Computed values

tetragonal SrSc₃Os₂Ge (#129)
functional: r2SCAN
total magnetic moment per formula unit: 0.00 μB

B2 GdZn
functional: r2SCAN
total magnetic moment per formula unit: 7.7 μB

PtGaGe (F-43m)
functional: r2SCAN
total magnetic moment per formula unit: 0.00 μB

VO (Pmmn)
functional: HSE06
total magnetic moment per formula unit: 0.00 μB